Simulation summary

[r2SCAN+rVV10] VRuCoSi3 in Pmm2: volume = 14 Å³ per atom
[r2SCAN+rVV10] Li2PaBr6 in Pnnm: volume = 28 Å³ per atom
[DFT-HSE06] ScCr2Ge2 in I4/mmm, -1.5% biaxial strain in the (001) plane: volume = 17 Å³ per atom
[SevenNet-l3i5+D3(BJ) (machine-learned potential)] Te2O2SeS in Pm, +1% biaxial strain in the (001) plane (remark: doubtful: it relaxed to a cell whose proportions differ from the given one's by over 8%): volume = 18 Å³ per atom